{"compound": "TlFeF3", "space_group": "Cmmm", "method": "HSE", "theoretical VBM–CBM gap [eV]": 3.05}